DFT results

At the r²SCAN level, TiMnRu2 [#123] shows a nearest neighbours (Mn–Ru) of 2.62 Å and a nearest neighbours (Ti–Ru) of 2.62 Å.
At the r2SCAN+rVV10 level, KHg2NpBr8 [P-1] shows a nearest neighbours (Hg–Br) of 2.51 Å, a nearest neighbours (Np–Br) of 2.87 Å and a nearest neighbours (K–Br) of 3.24 Å.
According to r2SCAN+rVV10, C2H12Br4HgN2O [#11] has a nearest neighbours (H–O) of 0.97 Å, a nearest neighbours (N–H) of 1.03 Å, a nearest neighbours (H–C) of 1.09 Å, a nearest neighbours (H–Br) of 2.42 Å and a nearest neighbours (Hg–Br) of 2.61 Å.
According to r²SCAN, TaZnAl [#38] has a nearest neighbours (Zn–Zn) of 2.40 Å, a nearest neighbours (Zn–Al) of 2.43 Å and a nearest neighbours (Ta–Al) of 2.90 Å.
According to r²SCAN, Y8Ru3Au2 [#65] has a nearest neighbours (Y–Ru) of 2.92 Å and a nearest neighbours (Y–Au) of 3.04 Å.
At the r²SCAN level, Co3Pt [#47] shows a nearest neighbours (Co–Co) of 2.36 Å and a nearest neighbours (Co–Pt) of 2.63 Å.
At the r²SCAN level, RbNa2GaO3 [Cmcm] shows a nearest neighbours (Ga–O) of 1.83 Å, a nearest neighbours (Na–O) of 2.34 Å and a nearest neighbours (Rb–O) of 2.78 Å.
According to r²SCAN, BaCa2Au6 [Immm] has a nearest neighbours (Au–Au) of 2.75 Å, a nearest neighbours (Ca–Au) of 3.00 Å and a nearest neighbours (Ba–Au) of 3.25 Å.
According to r2SCAN+rVV10, Li3USn2Te6 [#12] has a nearest neighbours (Li–Te) of 3.00 Å, a nearest neighbours (U–Te) of 3.01 Å and a nearest neighbours (Sn–Te) of 3.12 Å.
At the r²SCAN level, Ag5Zn2Al5 [#12] shows a nearest neighbours (Zn–Al) of 2.74 Å and a nearest neighbours (Ag–Al) of 2.76 Å.
According to r²SCAN, Ba2LaCu3O7 [P4mm] has a nearest neighbours (Cu–O) of 1.96 Å, a nearest neighbours (La–O) of 2.46 Å and a nearest neighbours (Ba–O) of 2.63 Å.
According to r2SCAN+rVV10, KBa2P5 [#36] has a nearest neighbours (P–P) of 2.21 Å, a nearest neighbours (Ba–P) of 3.22 Å and a nearest neighbours (K–P) of 3.37 Å.
According to r2SCAN+U, Cr5(PO4)4 [#2] has a nearest neighbours (P–O) of 1.50 Å and a nearest neighbours (Cr–O) of 1.95 Å.
At the r²SCAN level, Fe3Ni3Pd2 [#47] shows a nearest neighbours (Fe–Ni) of 2.56 Å and a nearest neighbours (Ni–Pd) of 2.57 Å.
According to r²SCAN, BiRh2O5 [#63] has a nearest neighbours (Rh–O) of 1.95 Å and a nearest neighbours (Bi–O) of 2.08 Å.
At the r2SCAN+rVV10 level, Cd3In2Te6 [#5] shows a nearest neighbours (Cd–Te) of 2.78 Å and a nearest neighbours (In–Te) of 2.78 Å.
At the r²SCAN level, Y5CuAu4 [#123] shows a nearest neighbours (Y–Cu) of 3.04 Å and a nearest neighbours (Y–Au) of 3.09 Å.
At the r²SCAN level, VMoN2 [#194] shows a nearest neighbours (V–N) of 2.12 Å and a nearest neighbours (Mo–N) of 2.14 Å.
According to r²SCAN, Ba2PdIrO6 [#87] has a nearest neighbours (Ir–O) of 1.94 Å, a nearest neighbours (Pd–O) of 2.03 Å and a nearest neighbours (Ba–O) of 2.76 Å.
At the r²SCAN level, ErAl3(BO3)4 [#155] shows a nearest neighbours (B–O) of 1.37 Å, a nearest neighbours (Al–O) of 1.86 Å and a nearest neighbours (Er–O) of 2.30 Å.
At the r²SCAN level, PrAg2Ge2 [#139] shows a nearest neighbours (Ge–Ge) of 2.44 Å, a nearest neighbours (Ag–Ge) of 2.65 Å and a nearest neighbours (Pr–Ge) of 3.28 Å.
At the r²SCAN level, SrAu4Al8Si [#139] shows a nearest neighbours (Au–Si) of 2.54 Å, a nearest neighbours (Au–Al) of 2.59 Å and a nearest neighbours (Sr–Au) of 3.28 Å.
At the r2SCAN+U level, Li2MnCl6 [#14] shows a nearest neighbours (Mn–Cl) of 2.28 Å and a nearest neighbours (Li–Cl) of 2.45 Å.
According to r2SCAN+U, CsUCl6 [#166] has a nearest neighbours (U–Cl) of 2.53 Å and a nearest neighbours (Cs–Cl) of 3.99 Å.